When HfZr2Fe7Co2 (space group #5) is calculated with PBEsol (remark: another spin order may be lower), the magnetic moment per formula unit is 10.00 μB.